First-principles data

Calculations on BaSnO3(110) [Pm-3m] on top of CdGeAs2(110) [I-42d] with r2SCAN+rVV10 yield an interface separation energy of 1.24 J/m², a minimum atom–atom distance between film and substrate of 1.84 angstrom and an interface dipole Δ of -0.497 eV.
With r2SCAN+rVV10, we obtain for AgInSe2(110) [I-42d] on top of Hf2N2S(01-11) [P-3m1] an interface separation energy of 0.649 J/m², a minimum atom–atom distance between film and substrate of 2.20 angstrom and an interface dipole Δ of 0.104 eV.
With r2SCAN+rVV10, we obtain for NbRuSb(110) [F-43m] on top of Ba2SnO4(001) [I4/mmm] an interface separation energy of 1.32 J/m², a minimum atom–atom distance between film and substrate of 1.83 angstrom and an interface dipole Δ of 3.11 eV.
With r2SCAN+rVV10, we obtain for P4/nmm NdOCl(001) on P63/mmc CaIn2P2(0001) an interface separation energy of 0.603 J/m², a minimum atom–atom distance between film and substrate of 2.64 angstrom and an interface dipole Δ of -0.269 eV.
Calculations on P63/mmc V2AlC(0001) on Fm-3m CoSi2(111) with r2SCAN+rVV10 yield an interface separation energy of 4.62 J/m², a minimum atom–atom distance between film and substrate of 2.31 angstrom and a work function difference (V2AlC minus CoSi2) of -0.25 eV.
Calculations on Ba4Sb2O(001) [I4/mmm] on top of Tm2O2S(01-11) [P-3m1] with r2SCAN+rVV10 yield an interface separation energy of 0.45 J/m², a minimum atom–atom distance between film and substrate of 3.01 angstrom and an interface dipole Δ of -0.53 eV.
Calculations on Pt(001) on ZnTiO3(0001) (ilmenite structure) with r2SCAN+rVV10 (remark: this method failed a lab check: a work of adhesion's change between two substrates) yield a work of interfacial separation per unit area of 1.24 J/m², a work of adhesion Wad (at most 2γ_metal) of 1.24 J/m² and an angle of contact of 120 °.
With r2SCAN+rVV10, we obtain for NbGe2(10-11) [P6_222] on top of Rh(111) [Fm-3m], lattice match 2 an interface separation energy of 3.91 J/m², a minimum atom–atom distance between film and substrate of 2.31 angstrom and a work function difference (NbGe2 minus Rh) of -0.709 eV.